DFT results

Sb3Te (Cmcm, orthorhombic) by r²SCAN+rVV10 → unscreened plasma energy of the conduction electrons 6.98 eV, unscreened plasma energy (minimum over polarisation directions) 5.94 eV, −ε′/ε″ (633 nm) 1.5, opaque-surface solar absorptance α_sol 16 %, luminous transmittance T_lum for a 10 nm thin film 16 %, average interband contribution to Im(ε) in the 800–2500 nm range 65
PdPtRhTa (I-4m2, tetragonal) by r²SCAN → real part ε_1 of the complex permittivity for 633 nm light 11, imaginary part of the relative permittivity at 633 nm 21
Cl19LiNb6 (Pmma, orthorhombic), oxygen substituting for chlorine (OCl), Wyckoff 4j, (x, y, z) = (0.05, 0.5, 0.34), defect E_f minimized over growth conditions by r²SCAN+rVV10 with HSE06 band edges → defect formation enthalpy with the Fermi energy at midgap 1.23 eV
Ge6MoZr2 (C222, orthorhombic) by r²SCAN → ε_2 at 0.5 eV excluding the intraband (Drude) term 49, ε_2 at 0.75 eV excluding the intraband (Drude) term 38, ε_2 at 1 eV excluding the intraband (Drude) term 37, ε_2 at 1.25 eV excluding the intraband (Drude) term 31, ε_2 at 1.5 eV excluding the intraband (Drude) term 26, ε_2 at 2 eV excluding the intraband (Drude) term 29
Ag3F8 (P2_1/c, monoclinic) by r²SCAN shifted to the HSE06 gap → calculated absorption edge offset above E_g 0.02 eV, photon energy hν at the 10 per micron onset of direct absorption 2.62 eV, direct absorption coefficient at 589 nm 0.00 per μm, ideal solar cell efficiency for a 0.5 μm thick absorber with direct absorption only 12.1 %
MgSb2Sn2 (R-3m, rhombohedral) by r²SCAN+rVV10 → shear modulus G 27 GPa, Young modulus 69 GPa
Ba2MoO6Pm (C2/m, monoclinic) by r²SCAN+U → b-axis electron effective mass 0.69 mₑ, electron effective mass along [100] 0.69 mₑ
C2/c NdNbO4 (22-1)/P-3m1 ZrSe2 (0001) interface by r²SCAN+rVV10 with HSE06 band edges (remark: 4f levels left out) → VBO (film − the substrate) -2.51 eV, CBO (film − the substrate) 1.83 eV
LiScUS4 (Imma) by r²SCAN → J_s 0.14 T, degree of spin polarisation at the Fermi energy 100 %
Mo3PtB3 (Cmcm) by r²SCAN → unscreened plasma energy of the conduction electrons 3.79 eV, unscreened plasma energy (minimum over polarisation directions) 3.44 eV, opaque-surface solar absorptance α_sol 38 %, luminous transmittance T_lum for a 10 nm thin film 16 %, hyperbolic bandwidth 0.00 eV, average interband contribution to Im(ε) in the 800–2500 nm range 52
Pm-3n V3Si (111)/P6_3/mmc WSe2 (0001) stack by r²SCAN+rVV10 with HSE06 band edges (remark: this method failed a lab check: a barrier's change between two metals on one substrate) → electron barrier height 0.82 eV, hole barrier height 0.60 eV
ScW5 (C2/m, monoclinic) by PET-OMat-S (machine-learned potential) → volume per atom 17 Å^3/atom
InGaAl4Sb6 (P1), Sn substituting for Al (site 3 of 4), 1 in 8 by rev-vdW-DF2 → calculated HOMO-LUMO gap 0.000 eV
C3Ta2Zr (P-3m1, trigonal) by phonons alone in PBEsol, at 300 K → electron mean free path λ (300 K) 6.1 nm
RuSb2Y6 (P-62m, hexagonal), 121Sb Mössbauer spectrum by r²SCAN+rVV10 → Sb isomer shift relative to InSb 1.73 mm/s
CuGa2LiSSe3 (Cm, monoclinic) by r²SCAN → average electron effective mass 0.17 mₑ
In2Mg4PtRh (P-6m2, hexagonal) by r²SCAN → shear modulus G 28.4 GPa, Young modulus 76.7 GPa, Poisson's ratio ν 0.35, calculated density 6.68 g/cm^3, K 84.0 GPa, A^U 0.83
Br8K6Ra (Fm-3m, cubic) by HSE06 → calculated minimum direct band gap 5.63 eV, calculated energy gap including spin-orbit interaction 5.44 eV, calculated direct gap E_g,dir with spin-orbit coupling included 5.44 eV
Ba2Li2S5Zr (C2/m, monoclinic) by PET-OMat-S (machine-learned potential) → enthalpy of formation -1.7 eV/atom
Hf2NSi (P6_3/mmc, hexagonal) by Eliashberg theory (on r²SCAN's linear response, with PBEsol's spin-orbit correction) → r2SCAN electronic specific heat coefficient γ, including any spin-orbit correction 5.09 mJ/(mol K²), T_c (anisotropic Eliashberg, r2SCAN, any SOC correction included) 3.3 K, electron-phonon coupling strength 0.60, isotropic Eliashberg T_c 3.0 K, r2SCAN Fermi-surface spread of the superconducting gap Δ_k, including any spin-orbit correction 57 %, clean-limit London penetration depth (r2SCAN, with any spin-orbit correction) 43 nm
CdNa4P2 (R-3m, rhombohedral) by r²SCAN+rVV10 → average net Bader charge per Na atom 0.81 e, average net Bader charge per Cd atom 0.10 e, average net Bader charge per P atom -1.66 e
hollandite-type Ir4KO8 (C2/m, monoclinic) by r²SCAN → density of states at the Fermi level with spin-orbit coupling 0.49 per eV per atom, cohesive energy E_c including the spin-orbit interaction 4.79 eV/atom
FeHf4P (P4/mcc, tetragonal) by r²SCAN → enthalpy of formation -0.5 eV/atom
CdCu2S2Se2Sn (C2, monoclinic), 119Sn Mössbauer spectrum by r²SCAN → tin isomer shift referenced to SnO2 or CaSnO3 1.77 mm/s, ΔE_Q(Sn) 0.16 mm/s, EFG tensor eigenvalue V_zz for Sn -1.96 ×10²¹ V/m², electric field gradient asymmetry η at the tin nucleus 0.13
Y8As3PSe3 (R-3m) by r²SCAN+rVV10 → minimum yttrium–phosphorus bond distance d_min 2.79 Å, minimum yttrium–arsenic bond distance d_min 2.82 Å, minimum yttrium–selenium bond distance d_min 2.90 Å
I4/mmm Sm2O2Te (101) with a Fm-3m Al (100) overlayer, coincidence cell 3 by r²SCAN+rVV10 (remark: this method failed a lab check: work of separation) → ideal work of separation 0.929 J m-2
CuGaHf (P6_3/mmc, hexagonal), (0001) surface, Hf-terminated, with CuGa beneath by r²SCAN → work function Φ 3.0 eV
B2FeMn2 (P4/mbm, tetragonal) by r²SCAN → Mn 3d PDOS at E_F (states/eV/Mn atom) 0.68, Fe 3d PDOS at E_F (states/eV/Fe atom) 0.62, B 2p PDOS at E_F (states/eV/B atom) 0.23
Mg2TeSe (Cm), Se vacancy, site 2a at 0.93 0 0.29, in the growth that favours it most by r²SCAN+rVV10 with HSE06 band edges (remark: further charges may be stable) → defect formation enthalpy with the Fermi energy at midgap 1.61 eV
B4O12Sc3Sr (R32, rhombohedral) by r²SCAN (remark: metallic, and in good metals electrons carry most of the heat) → K/μ 2.91, longitudinal wave velocity 7.76 km/s, transverse speed of sound 3.77 km/s, average elastic wave velocity v_m 4.23 km/s, T_D 561 K, minimum lattice thermal conductivity 1.7 W/m-K
Sr2Ag3US6 (C2/m) by HSE06 → calculated minimum direct band gap 1.97 eV
K2PaSe3 (C2/m), at 300 K by r²SCAN+rVV10 → lattice thermal conductivity (k_L) 1.9 W/m-K, lattice thermal conductivity without isotope scattering 1.9 W/m-K, κ_lat (grain size 100 nm) 1.4 W/m-K, lattice component of thermal diffusivity 1.5 mm²/s, C_V per unit volume 1.29 MJ/(m³ K), C_v-weighted anharmonic phonon linewidth as % of frequency 1.7